Calculated properties

Calculations on Ta3W [Cmcm] with r2SCAN yield an ω$_p$ of 6.72 eV, a square root of the mean-square Fermi velocity of 5.81 ×10⁵ m/s, a ρ·λ of 6.79 ×10⁻¹⁶ Ω m², an ω$_p$,min of 5.99 eV, a plasma frequency along the direction where it is highest of 7.57 eV and a resistivity × MFP along the best axis of 5.35 ×10⁻¹⁶ Ω m². With r2SCAN, we obtain for V$_{11}$Fe [Immm, #71] an ω$_p$ of 5.30 eV, a square root of the mean-square Fermi velocity of 3.42 ×10⁵ m/s, a ρ·λ of 6.71 ×10⁻¹⁶ Ω m², an ω$_p$,min of 4.91 eV, a plasma frequency along the direction where it is highest of 5.99 eV and a resistivity × MFP along the best axis of 5.23 ×10⁻¹⁶ Ω m². Calculations on V$_5$Fe$_5$Si$_6$ [Amm2, #38] with r2SCAN yield an ω$_p$ of 1.90 eV, a square root of the mean-square Fermi velocity of 1.75 ×10⁵ m/s, a ρ·λ of 25.6 ×10⁻¹⁶ Ω m², an ω$_p$,min of 1.63 eV, a plasma frequency along the direction where it is highest of 2.31 eV and a resistivity × MFP along the best axis of 18.2 ×10⁻¹⁶ Ω m². With r2SCAN+U, we obtain for Tl2FeTiO6 [R3] an ω$_p$ of 1.01 eV, a square root of the mean-square Fermi velocity of 1.79 ×10⁵ m/s, a ρ·λ of 104 ×10⁻¹⁶ Ω m², an ω$_p$,min of 0.85 eV, a plasma frequency along the direction where it is highest of 1.28 eV and a resistivity × MFP along the best axis of 97.2 ×10⁻¹⁶ Ω m². Calculations on HfZrZn$_3$ [Cmcm, #63] with r2SCAN yield an ω$_p$ of 3.67 eV, a square root of the mean-square Fermi velocity of 3.58 ×10⁵ m/s, a ρ·λ of 14.0 ×10⁻¹⁶ Ω m², an ω$_p$,min of 2.32 eV, a plasma frequency along the direction where it is highest of 4.66 eV and a resistivity × MFP along the best axis of 9.74 ×10⁻¹⁶ Ω m². With r2SCAN, we obtain for Ti$_7$Cr$_6$ [C2/m, #12] an ω$_p$ of 1.35 eV, a square root of the mean-square Fermi velocity of 1.16 ×10⁵ m/s, a ρ·λ of 33.9 ×10⁻¹⁶ Ω m², an ω$_p$,min of 0.90 eV, a plasma frequency along the direction where it is highest of 1.58 eV and a resistivity × MFP along the best axis of 26.9 ×10⁻¹⁶ Ω m². With r2SCAN, we obtain for Sr$_2$Pd$_4$Zn$_3$Al [P$\bar{4}$m2, #115] an ω$_p$ of 4.44 eV, a square root of the mean-square Fermi velocity of 5.96 ×10⁵ m/s, a ρ·λ of 16.6 ×10⁻¹⁶ Ω m², an ω$_p$,min of 3.70 eV, a plasma frequency along the direction where it is highest of 4.77 eV and a resistivity × MFP along the best axis of 14.5 ×10⁻¹⁶ Ω m². Calculations on Nb6VAu [Cmmm] with r2SCAN yield an ω$_p$ of 4.09 eV, a square root of the mean-square Fermi velocity of 3.56 ×10⁵ m/s, a ρ·λ of 11.9 ×10⁻¹⁶ Ω m², an ω$_p$,min of 3.37 eV, a plasma frequency along the direction where it is highest of 4.75 eV and a resistivity × MFP along the best axis of 9.53 ×10⁻¹⁶ Ω m². With r2SCAN, we obtain for FeAgZn$_2$ [R$\bar{3}$m, #166] an ω$_p$ of 4.51 eV, a square root of the mean-square Fermi velocity of 5.33 ×10⁵ m/s, a ρ·λ of 14.5 ×10⁻¹⁶ Ω m², an ω$_p$,min of 2.86 eV, a plasma frequency along the direction where it is highest of 5.14 eV and a resistivity × MFP along the best axis of 11.3 ×10⁻¹⁶ Ω m². With r2SCAN, we obtain for LaPdBeN [P4/nmm, #129] an ω$_p$ of 4.64 eV, a square root of the mean-square Fermi velocity of 7.20 ×10⁵ m/s, a ρ·λ of 17.1 ×10⁻¹⁶ Ω m², an ω$_p$,min of 4.10 eV, a plasma frequency along the direction where it is highest of 4.89 eV and a resistivity × MFP along the best axis of 15.6 ×10⁻¹⁶ Ω m². Calculations on Ca$_4$AuZn$_2$ [I4/mmm, #139] with r2SCAN yield an ω$_p$ of 3.97 eV, a square root of the mean-square Fermi velocity of 5.21 ×10⁵ m/s, a ρ·λ of 18.1 ×10⁻¹⁶ Ω m², an ω$_p$,min of 3.80 eV, a plasma frequency along the direction where it is highest of 4.28 eV and a resistivity × MFP along the best axis of 16.9 ×10⁻¹⁶ Ω m². Calculations on Ca2Rh2AsP [Pmc21] with r2SCAN yield an ω$_p$ of 2.87 eV, a square root of the mean-square Fermi velocity of 3.07 ×10⁵ m/s, a ρ·λ of 20.3 ×10⁻¹⁶ Ω m², an ω$_p$,min of 1.78 eV, a plasma frequency along the direction where it is highest of 3.81 eV and a resistivity × MFP along the best axis of 12.1 ×10⁻¹⁶ Ω m². Calculations on Nb$_6$VZn [I4/mmm, #139] with r2SCAN yield an ω$_p$ of 4.14 eV, a square root of the mean-square Fermi velocity of 3.33 ×10⁵ m/s, a ρ·λ of 10.4 ×10⁻¹⁶ Ω m², an ω$_p$,min of 2.83 eV, a plasma frequency along the direction where it is highest of 4.66 eV and a resistivity × MFP along the best axis of 8.34 ×10⁻¹⁶ Ω m². With r2SCAN, we obtain for La$_2$Rh$_2$Zn [C2/c, #15] an ω$_p$ of 2.60 eV, a square root of the mean-square Fermi velocity of 3.29 ×10⁵ m/s, a ρ·λ of 25.2 ×10⁻¹⁶ Ω m², an ω$_p$,min of 2.48 eV, a plasma frequency along the direction where it is highest of 2.70 eV and a resistivity × MFP along the best axis of 24.1 ×10⁻¹⁶ Ω m². Calculations on Rb4Zn7As7 [Cmcm] with r2SCAN+rVV10 yield an ω$_p$ of 1.93 eV, a square root of the mean-square Fermi velocity of 5.97 ×10⁵ m/s, a ρ·λ of 83.0 ×10⁻¹⁶ Ω m², an ω$_p$,min of 0.14 eV, a plasma frequency along the direction where it is highest of 3.30 eV and a resistivity × MFP along the best axis of 29.1 ×10⁻¹⁶ Ω m². With r2SCAN, we obtain for Y6Pt2Sn [Immm] an ω$_p$ of 1.50 eV, a square root of the mean-square Fermi velocity of 1.83 ×10⁵ m/s, a ρ·λ of 44.1 ×10⁻¹⁶ Ω m², an ω$_p$,min of 1.38 eV, a plasma frequency along the direction where it is highest of 1.61 eV and a resistivity × MFP along the best axis of 36.5 ×10⁻¹⁶ Ω m². Calculations on Mg$_4$RhPtGe$_2$ [P$\bar{6}$m2, #187] with r2SCAN yield an ω$_p$ of 4.57 eV, a square root of the mean-square Fermi velocity of 9.15 ×10⁵ m/s, a ρ·λ of 21.9 ×10⁻¹⁶ Ω m², an ω$_p$,min of 0.91 eV, a plasma frequency along the direction where it is highest of 5.57 eV and a resistivity × MFP along the best axis of 14.9 ×10⁻¹⁶ Ω m². Calculations on Hf$_4$NbZn$_3$ [P4/mmm, #123] with r2SCAN yield an ω$_p$ of 3.86 eV, a square root of the mean-square Fermi velocity of 3.57 ×10⁵ m/s, a ρ·λ of 12.9 ×10⁻¹⁶ Ω m², an ω$_p$,min of 2.08 eV, a plasma frequency along the direction where it is highest of 4.50 eV and a resistivity × MFP along the best axis of 9.79 ×10⁻¹⁶ Ω m². With r2SCAN, we obtain for Hf$_3$NiRh$_2$InAl$_2$ [Amm2, #38] an ω$_p$ of 2.86 eV, a square root of the mean-square Fermi velocity of 3.33 ×10⁵ m/s, a ρ·λ of 23.4 ×10⁻¹⁶ Ω m², an ω$_p$,min of 1.64 eV, a plasma frequency along the direction where it is highest of 4.32 eV and a resistivity × MFP along the best axis of 11.9 ×10⁻¹⁶ Ω m². Calculations on RhPd$_9$Pt$_2$ [P4/mmm, #123] with r2SCAN yield an ω$_p$ of 5.91 eV, a square root of the mean-square Fermi velocity of 3.87 ×10⁵ m/s, a ρ·λ of 6.83 ×10⁻¹⁶ Ω m², an ω$_p$,min of 5.66 eV, a plasma frequency along the direction where it is highest of 6.04 eV and a resistivity × MFP along the best axis of 6.54 ×10⁻¹⁶ Ω m². With r2SCAN, we obtain for LaY$_3$Au$_2$ [Pmc2$_1$, #26] an ω$_p$ of 2.35 eV, a square root of the mean-square Fermi velocity of 2.51 ×10⁵ m/s, a ρ·λ of 24.8 ×10⁻¹⁶ Ω m², an ω$_p$,min of 1.71 eV, a plasma frequency along the direction where it is highest of 2.91 eV and a resistivity × MFP along the best axis of 16.6 ×10⁻¹⁶ Ω m². With r2SCAN, we obtain for Sc$_4$CoCu$_2$Zn [R$\bar{3}$m, #166] an ω$_p$ of 3.99 eV, a square root of the mean-square Fermi velocity of 4.05 ×10⁵ m/s, a ρ·λ of 13.8 ×10⁻¹⁶ Ω m², an ω$_p$,min of 3.88 eV, a plasma frequency along the direction where it is highest of 4.05 eV and a resistivity × MFP along the best axis of 13.4 ×10⁻¹⁶ Ω m². Calculations on W$_2$MoAl [P4$_2$/mmc, #131] with r2SCAN yield an ω$_p$ of 4.55 eV, a square root of the mean-square Fermi velocity of 5.50 ×10⁵ m/s, a ρ·λ of 13.4 ×10⁻¹⁶ Ω m², an ω$_p$,min of 4.28 eV, a plasma frequency along the direction where it is highest of 5.03 eV and a resistivity × MFP along the best axis of 11.0 ×10⁻¹⁶ Ω m². Calculations on La$_2$PtCu$_3$As$_4$ [P$\bar{4}$m2, #115] with r2SCAN yield an ω$_p$ of 4.09 eV, a square root of the mean-square Fermi velocity of 6.49 ×10⁵ m/s, a ρ·λ of 21.2 ×10⁻¹⁶ Ω m², an ω$_p$,min of 2.10 eV, a plasma frequency along the direction where it is highest of 4.78 eV and a resistivity × MFP along the best axis of 16.2 ×10⁻¹⁶ Ω m². Calculations on AuSc$_5$Se$_4$ [I4/m, #87] with r2SCAN yield an ω$_p$ of 1.97 eV, a square root of the mean-square Fermi velocity of 3.14 ×10⁵ m/s, a ρ·λ of 42.5 ×10⁻¹⁶ Ω m², an ω$_p$,min of 1.55 eV, a plasma frequency along the direction where it is highest of 2.15 eV and a resistivity × MFP along the best axis of 36.6 ×10⁻¹⁶ Ω m². With r2SCAN, we obtain for Ba$_7$Nb$_6$O$_{21}$ [R$\bar{3}$m, #166] an ω$_p$ of 1.79 eV, a square root of the mean-square Fermi velocity of 3.80 ×10⁵ m/s, a ρ·λ of 58.6 ×10⁻¹⁶ Ω m², an ω$_p$,min of 0.03 eV, a plasma frequency along the direction where it is highest of 2.19 eV and a resistivity × MFP along the best axis of 39.1 ×10⁻¹⁶ Ω m². Calculations on YSn2 [Cmcm] with r2SCAN yield an ω$_p$ of 5.04 eV, a square root of the mean-square Fermi velocity of 8.13 ×10⁵ m/s, a ρ·λ of 16.6 ×10⁻¹⁶ Ω m², an ω$_p$,min of 4.15 eV, a plasma frequency along the direction where it is highest of 5.97 eV and a resistivity × MFP along the best axis of 12.4 ×10⁻¹⁶ Ω m². Calculations on BaMgAg [P$\bar{6}$2m, #189] with r2SCAN yield an ω$_p$ of 2.94 eV, a square root of the mean-square Fermi velocity of 3.55 ×10⁵ m/s, a ρ·λ of 23.2 ×10⁻¹⁶ Ω m², an ω$_p$,min of 2.54 eV, a plasma frequency along the direction where it is highest of 3.61 eV and a resistivity × MFP along the best axis of 16.4 ×10⁻¹⁶ Ω m². Calculations on Mn$_2$WAl [P4/mmm, #123] with r2SCAN yield an ω$_p$ of 2.77 eV, a square root of the mean-square Fermi velocity of 2.84 ×10⁵ m/s, a ρ·λ of 20.3 ×10⁻¹⁶ Ω m², an ω$_p$,min of 2.75 eV, a plasma frequency along the direction where it is highest of 2.80 eV and a resistivity × MFP along the best axis of 19.4 ×10⁻¹⁶ Ω m². With r2SCAN, we obtain for ZrRh$_6$Ge$_3$P [P$\bar{6}$m2, #187] an ω$_p$ of 2.99 eV, a square root of the mean-square Fermi velocity of 3.32 ×10⁵ m/s, a ρ·λ of 19.6 ×10⁻¹⁶ Ω m², an ω$_p$,min of 2.96 eV, a plasma frequency along the direction where it is highest of 3.03 eV and a resistivity × MFP along the best axis of 19.3 ×10⁻¹⁶ Ω m². With r2SCAN, we obtain for Sc3MnPd12 [P4/mmm] an ω$_p$ of 4.24 eV, a square root of the mean-square Fermi velocity of 3.79 ×10⁵ m/s, a ρ·λ of 13.0 ×10⁻¹⁶ Ω m², an ω$_p$,min of 3.69 eV, a plasma frequency along the direction where it is highest of 4.49 eV and a resistivity × MFP along the best axis of 11.7 ×10⁻¹⁶ Ω m². With r2SCAN, we obtain for Ba$_2$MgAg$_6$Ga [R$\bar{3}$m, #166] an ω$_p$ of 3.36 eV, a square root of the mean-square Fermi velocity of 4.84 ×10⁵ m/s, a ρ·λ of 22.4 ×10⁻¹⁶ Ω m², an ω$_p$,min of 2.78 eV, a plasma frequency along the direction where it is highest of 3.62 eV and a resistivity × MFP along the best axis of 19.7 ×10⁻¹⁶ Ω m².